DFT results

CoCu4In (space group F-43m), -0.8% biaxial strain in the (001) plane by PBEsol+DMFT (remark: doubtful: the result may have an error that comes from the set-up or the analysis) => largest screened d-shell local moment in the paramagnetic phase 1.421 μB, maximum instantaneous local moment of a d shell 1.774 μB, quasiparticle mass renormalisation 4.212
LaInTeO6 (space group P-31c, #163), hole-type charge carriers by r2SCAN + SOC (remark: The holes are so heavy that they may hop rather than move in bands, which the calculation assumes) => thermopower at 600 K for a doping level of 1e+18 cm⁻³ 839 μV/K, thermopower at 600 K for a doping level of 1e+19 cm⁻³ 641 μV/K, thermopower at 600 K for a doping level of 1e+20 cm⁻³ 442 μV/K, thermopower at 600 K for a doping level of 1e+21 cm⁻³ 245 μV/K
a-Si3N4, substitutional Se on the Si site (Se_{Si}), mean value for the sites sampled by DFT-r2SCAN (remark: the same calculation in HSE06 failed its lab check in oxides; a learned potential made the glass) => ε(1+/0) − Ev -0.04 eV, ε(0/1-) − Ev 1.50 eV
La3Ga2AlO9 (space group P-3m1), holes by r2SCAN + SOC => thermopower at room temperature for a doping level of 1e+18 cm⁻³ 759 μV/K, thermopower at room temperature for a doping level of 1e+19 cm⁻³ 561 μV/K, thermopower at room temperature for a doping level of 1e+20 cm⁻³ 364 μV/K, thermopower at room temperature for a doping level of 1e+21 cm⁻³ 179 μV/K